Bi7Fe3Ti3O21 (Cm) by r2SCAN+U -> volume 13.1 Å³ per atom
Zr4PtIn3 (P4/mmm, No. 123) by GGA-PBEsol -> volume 20.4 Å³ per atom